the Bethe-Salpeter equation (on r2SCAN's bands) run on Na2CaNb4O8 [Cmce] finished: BSE binding energy of the lowest singlet exciton = 0.161 eV, first bright exciton's oscillator strength in its most strongly absorbed polarisation = 2.1 per nm³, first bright exciton's total oscillator strength = 0.69 per nm³, offset above S1 of the lowest singlet exciton that is not optically dark = 0.000 meV, energy of the first bright exciton relative to the lowest singlet = 0.000 meV
the Bethe-Salpeter equation (on r2SCAN's bands) run on alacranite (As8S9) [P2/c], gap: HSE06 finished: BSE binding energy of the lowest singlet exciton = 0.216 eV, offset above S1 of the lowest singlet exciton that is not optically dark = 42 meV